First-principles data

## wurtzite GaN in P63mc, Si on Ga's site next to interstitial H
DFT (r2SCAN) results
metastable transition level above valence band (+1/0): 0.84 eV

## bixbyite In2O3 in Ia-3, C on O's site next to Ti on In's site
DFT (r2SCAN) results
metastable transition level above valence band (+4/+3): 1.25 eV
metastable transition level above valence band (+3/+2): 0.98 eV